[WC] Ce3 Ni2 O6 (space group I4/mmm) (remark: another spin order may be lower): total spin moment = 1.56 μB per formula unit